- K2ZnSiS4 (Fddd): hybrid DFT (HSE06) computed smallest direct band-gap energy Eg,dir 4.04 eV, D_calc 2.26 g/cm^3, energy relative to competing phases 53 meV/atom
- Hg4ZnSTe4 (Cm): MACE-MPA-0 (machine-learned potential) GH 14.66 GPa, isotropic Young's modulus in the Voigt–Reuss–Hill (VRH) scheme 38.75 GPa, maximum zone-centre vibrational frequency of the computational cell 237.1 cm-1, VRH Poisson's ratio 0.322, polycrystalline longitudinal elastic wave velocity vl 2.818 km s⁻¹, isotropic aggregate VS 1.444 km s⁻¹
- KCaBe2(BO3)2F (P-31c): DFT (r2SCAN) K phonon band center 153 cm-1, Ca phonon band center 215 cm-1, Be phonon band center 668 cm-1, B phonon band center 918 cm-1, O phonon band center 520 cm-1, F phonon band center 285 cm-1
- LiGaW2O8 (P2/c), N on O's site, site 4g at 0.39 0.12 0.91, in the growth that favours it most: r2SCAN with HSE06 band edges (remark: further charges may be stable) formation energy (EF = Eg/2) 2.78 eV
- cerium fluorosulfide (CeSF) (P4/nmm), calculated at 300 K: DFT (r2SCAN) intragrain lattice thermal conductivity along a for a grain size of 100 nm 3.6 W/m-K, b-axis lattice thermal conductivity of a single 100 nm grain 3.6 W/m-K, c-axis lattice thermal conductivity of a single 100 nm grain 3.1 W/m-K
- Ti3Ru (Immm), +2% (001) biaxial strain: PET-MAD-S 1.6 (machine-learned potential) wavenumber of the lowest-lying optical phonon at the Brillouin zone centre (negative if imaginary) 172.1 cm-1
- NdCuW2O8 (P-1), electrons: r2SCAN+SOC thermoelectric power at 900 K and a carrier density of 1e+18 cm⁻³ -730 μV/K, thermoelectric power at 900 K and a carrier density of 1e+19 cm⁻³ -538 μV/K, thermoelectric power at 900 K and a carrier density of 1e+20 cm⁻³ -340 μV/K, thermoelectric power at 900 K and a carrier density of 1e+21 cm⁻³ -149 μV/K
- crystalline MoTaN2 on amorphous ZrO2 with 4.5 O/nm² between them: r2SCAN with HSE06 band edges (remark: a learned potential made the glass; doubtful) hole Schottky barrier 3.351 eV
- CaFe2SnO6 (R3): r2SCAN+U average volume per atom 12 Å³/atom
- BaMnIrO6 (P312): r2SCAN+U magnetic moment per atom 0.0 μB/atom
- Lu4CGa2 (I4/mmm): DFT (r2SCAN) average volume per atom 22 Å³/atom
- Zn4Se3S (P-43m), positive charge carriers (holes): r2SCAN+SOC (PF/τ)_max (300 K) 8.2 ×10¹⁰ W/(m K² s), (PF/τ)_max (600 K) 31 ×10¹⁰ W/(m K² s), (PF/τ)_max (900 K) 62 ×10¹⁰ W/(m K² s)
- Y3InS6 (Pnnm): DFT (r2SCAN) rms atomic displacement of yttrium per Cartesian direction at 0 K 0.040 Å, rms atomic displacement of indium per Cartesian direction at 0 K 0.040 Å, rms atomic displacement of sulfur per Cartesian direction at 0 K 0.050 Å
- PtGeS2Se (C2/m): hybrid DFT (HSE06) computed VBM–CBM gap 1.6 eV
- ScCu (Pnma): DFT (r2SCAN) bulk modulus K 90 GPa
- LaTaN2Te (P4mm): DFT (PBEsol) GH 38.16 GPa, isotropic Young's modulus in the Voigt–Reuss–Hill (VRH) scheme 102.5 GPa, second-order elastic constant C11 199.8 GPa, second-order elastic constant C12 90.16 GPa, second-order elastic constant C13 74.05 GPa, second-order elastic constant C33 131.7 GPa